Simulation summary

AuGaAl (#129) by r²SCAN => Au 5d projected DOS at the Fermi level (states/eV per Au atom) 0.067, Ga 4s projected DOS at the Fermi level (states/eV per Ga atom) 0.10, Ga 4p projected DOS at the Fermi level (states/eV per Ga atom) 0.32, Al 3p projected DOS at the Fermi level (states/eV per Al atom) 0.30
Rb2NbSCl5 (#107) by r2SCAN+rVV10 => average electron effective mass 2.00 mₑ
Ba2Zn5Ga3 (P-4m2) by r²SCAN => EFG tensor eigenvalue Vzz for Ba 2.86 ×10²¹ V/m², asymmetry parameter of the electric field gradient at Ba 0.65, size of the Ba NMR quadrupolar coupling CQ 16.3 MHz, highest-frequency Ba NQR line 8.70 MHz
C7H7N3OS (#2) by r2SCAN+rVV10 => size of the S NMR quadrupolar coupling CQ 26.3 MHz, highest-frequency S NQR line 13.9 MHz
SnNb3S6 (#193), p-type carriers by r2SCAN + SOC (remark: The undoped crystal's own electrons and holes change the coefficient by 10 μV/K or more up to 10²¹ per cm³ at 300 K, up to 10²¹ at 600 K and up to 10²¹ at 900 K, and the second set's often at heavier doping and lower temperature too. Those values hang on the overlap, and on giving electrons and holes the same relaxation time. r2SCAN can close a real gap. HSE06 gives these bands no gap) => Seebeck coefficient at 600 K and a carrier concentration of 1e+18 cm⁻³ 28 μV K⁻¹, Seebeck coefficient at 600 K and a carrier concentration of 1e+19 cm⁻³ 28 μV K⁻¹, Seebeck coefficient at 600 K and a carrier concentration of 1e+20 cm⁻³ 27 μV K⁻¹, Seebeck coefficient at 600 K and a carrier concentration of 1e+21 cm⁻³ 23 μV K⁻¹
ScTiAu2 (Pmm2), 1 + 1 superlattice by r²SCAN (remark: doubtful) => bulk modulus K 118 GPa
AlMo2(BO3)3 (#165) by HSE => computed band gap 3.63 eV
Rb2HfBr4Cl2 (#12) by HSE => computed min. direct gap 4.35 eV, computed Eg (with SOC) 4.28 eV, computed spin-orbit-corrected direct band-gap energy 4.28 eV
ScZrCN (#160) by r²SCAN => E_f -1.48 eV per atom
Fm-3m CaF2(110) on P63mc ZnO(11-20), fit 3 by r2SCAN+rVV10 => W_sep 0.748 J/m², shortest interatomic distance across the interface 2.00 Å, interface dipole -1.19 eV
Sc2CoRh3Sn2 (#69) by PBEsol+DMFT => maximum long-time d-shell magnetic moment in the paramagnetic phase 0.370 μB, maximum instantaneous local moment of a d shell 1.448 μB, quasiparticle mass renormalization 1.262
CdSnAsP(20-1) surface (#9) by r²SCAN => surface formation energy 0.63 J/m²
NiPdF6 (#148) by r2SCAN+U => B/G 1.42, P-wave velocity VP 4.43 km s⁻¹, vt 2.67 km s⁻¹, Debye-averaged speed of sound 2.95 km s⁻¹, θD 387 K, lower limit of lattice thermal conductivity 1.1 W/mK
FrRbI2 (#166) by r2SCAN+rVV10 => cell volume per atom 53.9 Å³ per atom
AgFe2SbTe4 (#39), (001) biaxial strain, ε = -2.4% by HSE (remark: doubtful) => computed minimum direct energy gap 0.500 eV
Y2RuPtZn (Imm2) by GGA-PBEsol => lowest zone-center optical phonon frequency (negative if imaginary) 106.4 cm-1
AgAcPb2Se4 (#139) by SevenNet-l3i5 (machine-learned potential) (remark: without LO-TO splitting) => ω_max(Γ) 136 cm-1
Fe2RhIr3 (#63) by r²SCAN => density of states at the Fermi level 0.59 per eV per atom
SrAgAuZn2 (#44) by r²SCAN => cell volume per atom 21.4 Å³ per atom
Li4AlOsO6 (#5) by r²SCAN => average electron effective mass 8.90 mₑ
Ti2Ta4Nb (#2) by r²SCAN => N(EF) with SOC 1.30 per eV per atom, cohesive energy including spin-orbit coupling 6.49 eV per atom
CaHfSb2 (R-3m) by r2SCAN+rVV10 => N(EF) with SOC 0.18 per eV per atom
CoMnAlO4 (P4122), at 600 K by r2SCAN+U => median MFP of heat-carrying phonons 34 nm, median group speed of heat-conducting phonon modes 4.4 km s⁻¹, τ_median of heat-conducting phonons 6.7 ps
AgAl6 (#148) by r²SCAN => reflectivity (450 nm) 85 %, reflectivity (550 nm) 83 %, reflectivity (633 nm) 81 %, reflectivity (650 nm) 80 %
Pd4PtAg (#70) by r²SCAN => plasma energy 3.74 eV, root-mean-square Fermi velocity 2.95 ×10⁵ m/s, λ × ρ0 13.0 ×10⁻¹⁶ Ω m², minimum unscreened plasma frequency 3.35 eV, ħω_p (max) 4.15 eV, ρλ product along the best axis 10.5 ×10⁻¹⁶ Ω m²
TiSi (110) [Pnma] with a TaN (10-10) [P-6m2] overlayer by r2SCAN+rVV10 => W_sep 2.18 J/m², shortest interatomic distance across the interface 1.76 Å, Φ(TaN) − Φ(TiSi) 1.03 eV
ordered Mg0.25Zn0.75Se (#6) by HSE => density ρ 4.644 g/cm³, mean distance to the closest neighbouring atom 2.478 Å
CaBiRhO6 (#163) by r²SCAN => mean local plus induced spin moment per Rh atom 1.97 μB
K2Pd(OH)6 (R-3) by r2SCAN shifted to the HSE06 gap => long-wavelength limit of the optical refractive index n∞ 1.82, ε_inf 3.33, refractive index at 589 nm 1.88, birefringence Δn at long wavelengths 0.046, birefringence Δn at 589 nm 0.054, Abbe number Vd 22
CsKCa2Sb2 (P4mm) by r2SCAN+rVV10 shifted to the HSE06 gap => real part of the refractive index at 589 nm with the electric field perpendicular to c 2.84, refractive index along the c axis at 589 nm 2.86
La4GaTe3 (#13) by r²SCAN => shear modulus 29 GPa, elastic modulus 73 GPa
SrCu2O3 (Pmmn), -1.5% uniaxial strain along [001], other dimensions held by HSE12s => computed band gap 0.00 eV